First-principles data

Crystal  Space group  Functional  Unit cell volume [Å³]  Number of formula units Z
4H-tin disulfide  No. 186  r2SCAN+D3(BJ)  137.9  2